First-principles data

[DFT (r2SCAN)] AgBi2O6Sb (space group #146): hole effective mass m_h* in the (001) plane = 3.2 mₑ, hole effective mass along the c axis = 28 mₑ
[r²SCAN+rVV10] Bi3Na3S8U (space group #166): hole effective mass m_h* in the (001) plane = 11 mₑ, hole effective mass along the c axis = 25 mₑ
[r²SCAN+rVV10] NaHgIF2 (space group P21/m): m*_h,b = 0.70 mₑ, hole effective mass along the c axis = 2.9 mₑ
[DFT (r2SCAN)] CaC2 (space group C2/m): effective hole mass along a direction tilted 3° from the normal to the b–c plane = 1.9 mₑ, m*_h,b = 2.4 mₑ, hole effective mass at 3 degrees from the crystallographic c direction = 5.1 mₑ
[r²SCAN+U] NiNpO6Y (space group #163): hole effective mass m_h* in the (001) plane = 9.7 mₑ
[DFT (r2SCAN)] O6TiY2Zn (space group #14): m*_h,b = 2.1 mₑ, hole effective mass along a = 3.0 mₑ, hole effective mass perpendicular to the ab plane = 9.4 mₑ
[DFT (r2SCAN)] Cs3O8PuY3 (space group #166): hole effective mass m_h* in the (001) plane = 5.7 mₑ, hole effective mass along the c axis = 43 mₑ
[r²SCAN+rVV10] AgRbSe3 (space group #15): m_h* at 10° from [101] = 0.36 mₑ, effective mass of holes in the [10−1] direction = 2.4 mₑ, m*_h,b = 3.1 mₑ
[r²SCAN+rVV10] C12H10N2O4S (space group #2): hole effective mass along a = 1.7 mₑ
[DFT (r2SCAN)] Ba2F3I (space group #164): hole effective mass m_h* in the (001) plane = 1.3 mₑ
[DFT (r2SCAN)] CrLaOS2 (space group #62): m*_h,b = 0.75 mₑ, hole effective mass along the c axis = 0.83 mₑ, hole effective mass along a = 4.9 mₑ
[DFT (r2SCAN)] KFeTiS3 (space group Cmcm): hole effective mass along the c axis = 0.43 mₑ, hole effective mass along a = 8.4 mₑ
[DFT (r2SCAN)] Ag3GeP7 (space group P21/m): m*_h,b = 0.37 mₑ, m_h* at 2° from [10−1] = 0.74 mₑ, effective mass of holes in the [101] direction = 1.2 mₑ
[r²SCAN+rVV10] GdYI6 (space group C2): valence-band hole effective mass at an angle of 8° to the reciprocal axis c* = 0.60 mₑ, valence-band hole effective mass at an angle of 8° to a = 1.9 mₑ, m*_h,b = 4.1 mₑ
[r²SCAN+U] CrMgMn3O8 (space group #8): valence-band hole effective mass at an angle of 21° to the reciprocal axis c* = 1.2 mₑ, m*_h,b = 4.6 mₑ
[DFT (r2SCAN)] AgNb13O33 (space group C2): m*_h,b = 1.5 mₑ, hole effective mass along a = 45 mₑ
[r²SCAN+U] BrMn2O3 (space group #62): hole effective mass along a = 1.4 mₑ, m*_h,b = 2.4 mₑ
[r²SCAN+rVV10] Be(NH3)4Cl2 (space group Pna21): hole effective mass along the c axis = 7.7 mₑ, m*_h,b = 45 mₑ
[DFT (r2SCAN)] Au4P10Pb (space group #160): hole effective mass m_h* in the (001) plane = 0.29 mₑ, hole effective mass along the c axis = 0.54 mₑ
[DFT (r2SCAN)] double perovskite BiLaO6Sr2: hole effective mass perpendicular to the ab plane = 1.4 mₑ, m*_h,b = 4.8 mₑ, hole effective mass along a = 5.3 mₑ
[DFT (r2SCAN)] Ba(ClO4)2 (space group Fddd): m*_h,b = 5.3 mₑ, hole effective mass along a = 6.2 mₑ
[DFT (r2SCAN)] Ga2O7Rb2Sb2 (space group #164): hole effective mass m_h* in the (001) plane = 11 mₑ, hole effective mass along the c axis = 2.3 mₑ
[DFT (r2SCAN)] PN2H (space group P2/c): hole effective mass at 2 degrees from the crystallographic c direction = 1.4 mₑ, effective hole mass along a direction tilted 2° from the normal to the b–c plane = 16 mₑ, m*_h,b = 21 mₑ
[r²SCAN+rVV10] C14H14N2O4 (space group #2): m_h* at 2° from [110] = 7.2 mₑ, m_h* at 9° from [1−10] = 47 mₑ